Simulation summary

Ta2Si4O13 (space group P321) by HSE06 -> calculated Eg (direct) 6.28 eV, calculated SOC-corrected band gap 6.14 eV
Pd(NO3)2 (space group P2_1/c), Pd vacancy (VPd), at the chemical potentials of the host's decomposition phases by r2SCAN+rVV10 with HSE06 band edges -> energy of defect formation with the Fermi level at the gap centre 1.14 eV
BaGe3Te4 (space group Pm), -0.75% equibiaxial strain in (100) by r2SCAN -> atomic volume 32 Å³ per atom
Cs5AsP4S12 (space group P4_2/m) by r2SCAN+rVV10 -> ab-plane hole mass 1.8 m₀, c-axis hole effective mass 5.6 m₀